Computed values

Calculations on GaIn₂As₃(116) surface (I-4m2) (top layer GaIn2As3, then GaIn2As3) with r2SCAN+rVV10 yield a surface energy σ of 0.71 J/m².
Calculations on the (0001) surface of Y2Co7 (R-3m) (ending in Y over 3 Co) with DFT (r2SCAN) yield an electron work function of 2.42 eV.
With vdW-DF2, we obtain for Au2Cu3AgIn2 (C222) (remark: doubtful) a density of electronic states g(E) within roughly 0.2 eV on either side of the Fermi level of 0.335 states/eV per atom.
With DFT (r2SCAN), we obtain for Y₂SmLi₃Se₆ (C2/m) (remark: 4f levels left out) an E above hull of 1 meV per atom and a crystal density of 4.84 g/cm3.
Calculations on Hf₃S₄Te₂ (C2/m) (-2% (100) biaxial strain) with r2SCAN+D3(BJ) yield a density of electronic states g(E) within roughly 0.2 eV on either side of the Fermi level of 0.132 states/eV per atom, a strain energy of 4.051 meV per atom and an average of the two in-plane principal stresses (tension taken as positive) of -1.172 GPa.
With r2SCAN+rVV10, we obtain for C₈H₈CuN₆O₄ (P2₁/c) a second-order elastic constant C44 of 5.1 GPa, a second-order elastic constant C55 of 9.6 GPa, a second-order elastic constant C66 of 5.4 GPa, a second-order elastic constant C15 of 7.1 GPa, a second-order elastic constant C25 of -2.9 GPa and a second-order elastic constant C35 of -9.4 GPa.
Calculations on mobile electrons in NbSe₂Br₂ (P-1) with HSE06 + SOC yield a Seebeck coefficient α for a doping density of 1e+18/cm³ at 900 K of -734 uV/K, a Seebeck coefficient α for a doping density of 1e+19/cm³ at 900 K of -536 uV/K, a Seebeck coefficient α for a doping density of 1e+20/cm³ at 900 K of -338 uV/K and a Seebeck coefficient α for a doping density of 1e+21/cm³ at 900 K of -143 uV/K.
Calculations on amorphous lanthanum aluminum zirconium oxide (Al/(La+Al+Zr) = 0.33, Zr/(La+Al+Zr) = 0.11) with r2SCAN+rVV10 (remark: a learned potential made the glass) yield a minimum thermal conductivity at 300 K (Cahill-Pohl model) of 0.84 W m-1 K-1, a Cahill-Pohl minimum thermal conductivity at high temperature of 0.92 W m-1 K-1, a P-wave velocity VP of 4.91 km/s and a transverse sound velocity of 2.55 km/s.
With DFT (r2SCAN), we obtain for ScRuIrGa (Pmmm) a nearest-neighbour Ir–Ga distance of 2.67 Å and a nearest-neighbour Sc–Ru distance of 2.67 Å.
With DFT (r2SCAN), we obtain for Pt₄Ni₄Fe (I4/mmm) a volume of 13.1 Å³/atom.
Calculations on amorphous Mo38Si31W18Ni13 with DFT (r2SCAN) (remark: a learned potential made the glass) yield a mass per unit volume of 9.996 g/cm3, a mean coordination of 12.183, a mean bond length of 2.733 Å and a formation energy relative to the pure elements of -0.073 eV/atom.
In experiments on MoSrO4 (I41/a), the longitudinal speed of sound is 5.079 km/s (Hill average from single-crystal elastic constants, ultrasonic pulse), the transverse speed of sound is 2.712 km/s (Hill average from single-crystal elastic constants, ultrasonic pulse) and the Debye temperature is 252 K (scheelite, from elastic constants). With rVV10, we obtain for tetragonal MoSrO₄ a compressional wave velocity vp of 5.12 km/s, a transverse sound velocity of 2.76 km/s and a Debye temperature θD of 370 K.